DFT results

Within r²SCAN, ScCoB2 (Pnma) is found to have an elastic constant (C11) of 357 GPa, an elastic constant (C12) of 64.7 GPa, an elastic constant (C13) of 160 GPa, an elastic constant (C22) of 440 GPa, an elastic constant (C23) of 126 GPa and an elastic constant (C33) of 324 GPa.

Within r²SCAN, Ba2CaSbO6 (R-3) is found to have a mean Bader basin volume (Ba) of 23.5 Å³, a mean Bader basin volume (Ca) of 10.8 Å³, a mean Bader basin volume (Sb) of 8.6 Å³ and a mean Bader basin volume (O) of 14.4 Å³.

Within PBEsol + SOC, Pt2Te (P63/mmc) is found to have a superconducting gap of 0.063 meV, a London penetration depth of 44 nm, a coherence length of 1400 nm, a Sommerfeld coefficient with phonon enhancement of 5.8 mJ/(K² mol of formula units), a states of both spins at Fermi level of 0.56 per eV per atom and a plasma energy of 5.4 eV.

Cr substituting for W in Ti3W3Al2 (R32) (1 in 12) was studied in BLYP, where its density of states within about 0.4 eV of the Fermi level equals 1.094 states/eV per atom.

CaZnSn3O8 (P63mc) was studied in r²SCAN, where its density equals 5.68 g/cm³, its energy above competing phases equals 82 meV/atom and its cohesive energy equals 4.77 eV/atom.

Within r²SCAN, BaIr4In6 (I-42m) is found to have a resistivity times mean free path along worst axis of 34.4 ×10⁻¹⁶ Ω m².

PbHfS3 (Pnma) was studied in a photodiode's simulation (drift-diffusion, with HSE06's gap and AMSET on r2SCAN's bands), where its photodiode bandwidth equals 1.26 GHz, its bandwidth-efficiency product equals 1.26 GHz, its saturation current density equals 164.2 A/cm² and its quantum efficiency at 355 nm equals 100 %.

Within HSE, C14H16F2N2O3 (P-1) is found to have a theoretical least direct gap of 4.50 eV and a theoretical band gap with spin-orbit coupling of 4.45 eV.

K3Pb2PaS6 (C2/m) (at 300 K) was studied in r2SCAN+rVV10, where its lattice thermal conductivity within one 100 nm grain (a) equals 1.2 W/(m K), its lattice thermal conductivity within one 100 nm grain (b) equals 1.1 W/(m K) and its lattice thermal conductivity within one 100 nm grain (c) equals 0.78 W/(m K).

Within r²SCAN, Tl3In2Cl2Br3 (Cm) (-2.4% biaxial strain in the (001) plane) is found to have a volume of 34.7 Å³/atom.

Within CCSD(T) embedded in RPA+, Zn_i migration in θ-alumina (2+ charge state) (remark: this method missed its lab check) is found to have a migration barrier (along [0 1 0]) of 0.98 eV.

Within HSE, Na3LiPt2O6 (C2/m) is found to have a theoretical band gap of 3.54 eV.